Computed values

Formula & Space group & System & Theory & Remark & Result \\
\hline
stannite Cu$_2$CdSiTe$_4$ & - & N$_{\mathrm{Te}}$ defect & r2SCAN+rVV10 with HSE06 band edges & - & transition level above valence band (0/-1) 0.04 eV; transition level below conduction band (0/-1) 1.25 eV \\
beta-trisilicon tetranitride & - & Mg$_{\mathrm{Si}}$ defect & hybrid DFT (HSE06) & further charges may be stable & transition level above valence band (0/-1) 0.67 eV; transition level below conduction band (0/-1) 5.10 eV; transition level above valence band (-1/-2) 1.45 eV; transition level below conduction band (-1/-2) 4.31 eV \\
Cd4Te3S & Pmn21 & F on Te's site, site 2a at 0 0.16 0.62 & hybrid DFT (HSE06) & - & transition level above valence band (+1/-1) 1.46 eV; transition level below conduction band (+1/-1) 0.18 eV \\
Ge8 S1 Se7 & P$\bar{1}$ & Se$_{\mathrm{i}}$ defect & hybrid DFT (HSE06) & further charges may be stable & transition level above valence band (0/-2) 0.95 eV; transition level below conduction band (0/-2) 0.48 eV \\
CuAlSnSe4 & I-4 & Cu vacancy & DD-RSH-CAM & - & transition level above valence band (0/-1) 0.07 eV; transition level below conduction band (0/-1) 1.91 eV \\
Y4C7 & P21/c & N on C's site, site 4e at 0.21 0.12 0.95 & hybrid DFT (HSE06) & - & transition level above valence band (+1/0) 1.17 eV; transition level below conduction band (+1/0) 0.01 eV \\
amorphous InGaZnO4 & - & interstitial Zn, mean over sites & DFT (r2SCAN) & the same calculation in HSE06 failed its lab check; a learned potential made the glass; only 1 of 6 sites gave a value & transition level above valence band (+2/0) 2.09 eV \\
TeO$_2$ (tellurium(IV) oxide) & Fdd2 & V$_{\mathrm{O}}$ defect & DD-RSH-CAM & further charges may be stable & transition level above valence band (+2/+1) 2.42 eV; transition level below conduction band (+2/+1) 3.07 eV; transition level above valence band (+1/0) 2.58 eV; transition level below conduction band (+1/0) 2.91 eV \\
Mo1 Se4 W1 & P$\bar{6}$m2 & V$_{\mathrm{Se}}$ defect, crystallographic position 2i, (x, y, z) = (2/3, 1/3, 0.37) & r2SCAN+rVV10 with HSE06 band edges & - & transition level above valence band (0/-1) 0.88 eV; transition level below conduction band (0/-1) 0.54 eV \\
ZnO (zinc monoxide) & - & F$_{\mathrm{O}}$-Ag$_{\mathrm{Zn}}$ pair & PBE0 & - & transition level above valence band (+1/0) 1.10 eV \\
As2 Ca1 Ga2 & R$\bar{3}$m & Si$_{\mathrm{As}}$ defect & r2SCAN with HSE06 band edges & - & transition level above valence band (0/-1) 0.01 eV; transition level below conduction band (0/-1) 0.39 eV \\
CdGa4As4S & R3m & As vacancy, site 3a at 0 0 0.05 & r2SCAN with HSE06 band edges & further charges may be stable & transition level above valence band (+3/+1) 0.04 eV; transition level below conduction band (+3/+1) 1.20 eV; transition level above valence band (+1/0) 0.71 eV; transition level below conduction band (+1/0) 0.52 eV; transition level above valence band (0/-1) 0.77 eV; transition level below conduction band (0/-1) 0.47 eV \\
CaF$_2$ (calcium difluoride) & Fm$\bar{3}$m & V$_{\mathrm{F}}$-La$_{\mathrm{Ca}}$ pair & DFT (r2SCAN) & La_Ca–v_F(+2) is lower with its parts further apart & transition level above valence band (+2/+1) 5.42 eV \\
ilmenite-type zinc metatitanate & - & V$_{\mathrm{O}}$ defect & hybrid DFT (HSE06) & - & transition level above valence band (+2/0) 3.48 eV; transition level below conduction band (+2/0) 1.40 eV; transition level above valence band (0/-1) 4.02 eV; transition level below conduction band (0/-1) 0.86 eV \\
Ag1 In2 P1 Se2 & I$\bar{4}$m2 & V$_{\mathrm{P}}$ defect & r2SCAN+rVV10 with HSE06 band edges & further charges may be stable & transition level above valence band (+1/-1) 0.75 eV; transition level below conduction band (+1/-1) 0.10 eV \\
Cd2 Ge1 P4 & Pnma & O$_{\mathrm{P}}$ defect, 4c lattice site at (0.1, 0.25, 0.96) in reduced coordinates & hybrid DFT (HSE06) & - & transition level above valence band (+1/0) 0.79 eV; transition level below conduction band (+1/0) 0.48 eV; transition level above valence band (0/-1) 0.82 eV; transition level below conduction band (0/-1) 0.45 eV \\
Zn2TeSe & I-42d & Ni on Zn's site & hybrid DFT (HSE06) & - & transition level above valence band (0/-1) 1.38 eV; transition level below conduction band (0/-1) 0.90 eV \\
Ba1 Bi1 F1 Se2 & P4/nmm & V$_{\mathrm{Se}}$ defect, 2c lattice site at (0.25, 0.25, 0.8) in reduced coordinates & hybrid DFT (HSE06) & further charges may be stable; By its imaginary polar vibration the perfect crystal would distort at 0 K, and these numbers are for the undistorted form & transition level above valence band (+2/+1) 1.05 eV; transition level below conduction band (+2/+1) 0.00 eV; transition level above valence band (+1/0) 1.05 eV; transition level below conduction band (+1/0) 0.00 eV \\
AlN (aluminium nitride) & - & N$_{\mathrm{i}}$ defect & hybrid DFT (HSE06) & - & transition level above valence band (+3/+2) 0.10 eV; transition level below conduction band (+3/+2) 5.50 eV; transition level above valence band (+2/+1) 0.52 eV; transition level below conduction band (+2/+1) 5.08 eV; transition level above valence band (+1/0) 2.23 eV; transition level below conduction band (+1/0) 3.37 eV \\
B2 Be1 Na2 O5 & C2/c & V$_{\mathrm{O}}$ defect, Wyckoff position 8f (0.16, 0.33, 0.66) & hybrid DFT (HSE06) & further charges may be stable & transition level above valence band (+2/+1) 2.76 eV; transition level below conduction band (+2/+1) 4.00 eV; transition level above valence band (+1/0) 3.43 eV; transition level below conduction band (+1/0) 3.33 eV \\
bixbyite In2O3 & Ia-3 & C on O's site next to Zn on In's site & PBE0 & C_O–Zn_In(+5) may not be converged & transition level above valence band (+5/+3) 2.29 eV \\
tetragonal strontium hafnium oxide & - & Hf$_{\mathrm{Sr}}$ defect & hybrid DFT (HSE06) & The perfect crystal gains by a distortion that a defect or a carrier set off in another calculation, so it is probably unstable at 0 K, and these numbers are for the undistorted form & transition level above valence band (-1/-2) 5.43 eV; transition level below conduction band (-1/-2) 0.30 eV \\
As1 In1 S4 & I$\bar{4}$ & V$_{\mathrm{S}}$ defect & r2SCAN+rVV10 with HSE06 band edges & - & transition level above valence band (+2/+1) 0.64 eV; transition level below conduction band (+2/+1) 2.29 eV; transition level above valence band (+1/0) 0.65 eV; transition level below conduction band (+1/0) 2.29 eV; transition level above valence band (0/-1) 2.13 eV; transition level below conduction band (0/-1) 0.81 eV \\
Cs5Nb2S4Cl9 & Immm & S vacancy & hybrid DFT (HSE06) & - & transition level above valence band (0/-1) 2.32 eV; transition level below conduction band (0/-1) 0.37 eV \\
Er2MgSe4 & Fd-3m & F on Se's site & hybrid DFT (HSE06) & 4f levels left out & transition level above valence band (+1/0) 2.15 eV; transition level below conduction band (+1/0) 0.03 eV \\
4H-carborundum & - & Ni$_{\mathrm{i}}$ defect & DD-RSH-CAM & further charges may be stable & transition level above valence band (+2/+1) 1.38 eV; transition level below conduction band (+2/+1) 1.98 eV; transition level above valence band (+1/0) 1.71 eV; transition level below conduction band (+1/0) 1.65 eV \\
CuAl3P2Se2 & P-4m2 & O on P's site & r2SCAN with HSE06 band edges & further charges may be stable & transition level above valence band (+1/-1) 1.23 eV; transition level below conduction band (+1/-1) 0.67 eV \\
RhF3 & R-3c & S on F's site & r2SCAN with HSE06 band edges & - & transition level above valence band (0/-1) 2.85 eV \\
MgHgCd2S4 & I-42m & Al on Mg's site & hybrid DFT (HSE06) & - & transition level above valence band (+1/0) 2.19 eV; transition level below conduction band (+1/0) 0.03 eV \\
Li6 Nb2 O7 & P$\bar{1}$ & V$_{\mathrm{Li}}$ defect, 2i site at (0.26, 0.12, 0.15) & r2SCAN with HSE06 band edges & further charges may be stable; By its imaginary polar vibration the perfect crystal would distort at 0 K, and these numbers are for the undistorted form & transition level above valence band (+3/+2) 0.54 eV; transition level below conduction band (+3/+2) 0.75 eV; transition level above valence band (+2/+1) 0.61 eV; transition level below conduction band (+2/+1) 0.68 eV; transition level above valence band (+1/-1) 0.81 eV; transition level below conduction band (+1/-1) 0.47 eV \\
LiCa$_2$C$_3$H & P4/mbm & B$_{\mathrm{C}}$ defect, Wyckoff 2d, x = 0, y = 0.5, z = 0 & r2SCAN with HSE06 band edges & further charges may be stable & transition level above valence band (0/-1) 0.10 eV; transition level below conduction band (0/-1) 1.90 eV \\
In1 O6 Rh1 Sr3 & R$\bar{3}$c & H$_{\mathrm{i}}$ defect & hybrid DFT (HSE06) & further charges may be stable & transition level above valence band (+1/-1) 2.34 eV; transition level below conduction band (+1/-1) 0.98 eV \\